Simulation summary

compound, symmetry, method, result
BaBe₂As₂, "I4/mmm, no. 139", r²SCAN+rVV10, cell volume 195.6 Å³; number of atoms in the cell 10
InPaO4, P2/c, r²SCANh, cell volume V 152.8 Å³; number of atoms in the cell 12
Tl5Nb2S4Br9, Immm, r²SCAN+rVV10, unit cell volume (40 atoms) 1146 Å³
Ti2SnN, P63/mmc, DFT (r2SCAN), unit cell volume 116.0 Å³; number of atoms in the cell 8
HfZrZnIn, P4mm, hybrid DFT (HSE06), unit cell volume (4 atoms) 79.89 Å³
wurtzite CuH, -, SevenNet-l3i5+D3(BJ) (machine-learned potential), volume of the conventional unit cell 30.48 Å³; number of formula units Z 2
Ca₃(CN₂)S₂, "C2/m, no. 12", DFT (r2SCAN), volume of the unit cell 602.2 Å³; number of formula units Z 4
CuAu₅Se₃, "P2₁/m, no. 11", r²SCAN+rVV10, volume of the unit cell (Z = 2) 415.6 Å³
InAl₃As₄, "R3m, no. 160", SevenNet-l3i5 (machine-learned potential), volume of the conventional unit cell (hexagonal axes) 602.9 Å³; number of atoms in the cell 24
Hf2InC, R3m, PET-OMAD-S (machine-learned potential), "unit cell volume (hexagonal axes, 12 atoms) 207.2 Å³"
YMn₂P₂, "I4/mmm, no. 139", MACE-MPA-0 (machine-learned potential), conventional cell volume 143.2 Å³; number of formula units Z 2; volume per atom 14.32 Å³
HfTeF₂, "Pmmn, no. 59", rSCAN, unit-cell volume 121.7 Å³; number of formula units Z 2
Al₅PSb₄, "R3m, no. 160", DFT (r2SCAN), "unit cell volume (hexagonal axes, 30 atoms) 827.1 Å³; volume per atom 27.57 Å³"
BaSnS₂, "P2₁/c, no. 14", revPBE+D3, volume of the conventional unit cell 447.7 Å³; number of atoms in the cell 16
Ba₈In₈O₁₉, "Cm, no. 8", DFT (r2SCAN), unit-cell volume 1217 Å³; number of atoms in the cell 70
ScGaSe₂Te, "Imm2, no. 44", rev-vdW-DF2, cell volume 261.3 Å³; number of atoms in the cell 10; volume per atom 26.13 Å³
ZrVAs, "Pnma, no. 62", DFT (r2SCAN), unit cell volume 200.2 Å³; number of formula units Z 4
IrRu₃Rh₆Ni₂Al₁₂, "Fmm2, no. 42", DFT-PBE, conventional cell volume (Z = 4) 1279 Å³; volume per atom 13.32 Å³
MgCd2S3, P63mc, SevenNet-l3i5 (machine-learned potential), volume of the conventional unit cell (Z = 2) 302.2 Å³
hexagonal ZnTe, "P6₃mc, no. 186", PET-OMat-S (machine-learned potential), cell volume 118.3 Å³; number of atoms in the cell 4
Fr₂WOCl₅, "I4mm, no. 107", PET-MAD-S 1.6 (machine-learned potential), volume of the conventional unit cell (Z = 2) 536.9 Å³
NaCdAs, "Pca2₁, no. 29", DFT (r2SCAN), cell volume V (12 atoms) 308.8 Å³
La₂Hf₂O₇, "C2/m, no. 12", MACE-MPA-0 (machine-learned potential), conventional cell volume 403.8 Å³; number of formula units Z 2
LiPt, "Cmcm, no. 63", DFT (r2SCAN), unit cell volume (8 atoms) 120.2 Å³